Computed values

r2SCAN gives monoclinic TiNbNi2 in #6 (spin-restricted) a formation energy per atom of -0.3 eV/atom.